{"formula": "Ag2ZnGeSe4", "sg": "I-4", "case": "Al on Ge's site", "xc": "r2SCAN with HSE06 band edges", "charge-state transition level (1-/0) referenced to the VBM [eV]": 0.04, "charge-state transition level (1-/0) under the CBM [eV]": 1.21}
{"formula": "Ga2GeN4Zn", "sg": "I-42m", "case": "V_{Ge}", "xc": "hybrid DFT (HSE06)", "remark": "further charges may be stable", "charge-state transition level (0/1+) referenced to the VBM [eV]": 1.73, "charge-state transition level (0/1+) under the CBM [eV]": 1.26, "charge-state transition level (2-/0) referenced to the VBM [eV]": 2.57, "charge-state transition level (2-/0) under the CBM [eV]": 0.42, "charge-state transition level (3-/2-) referenced to the VBM [eV]": 2.97, "charge-state transition level (3-/2-) under the CBM [eV]": 0.02}
{"formula": "CoNi9Ge2", "sg": "P4/mmm", "xc": "DFT (r2SCAN)", "avg. Bader charge (Co) [e]": 0.27, "avg. Bader charge (Ni) [e]": -0.07, "avg. Bader charge (Ge) [e]": 0.20}
{"formula": "N2S3O", "sg": "Cc", "xc": "rev-vdW-DF2", "calculated energy band gap [eV]": 2.14}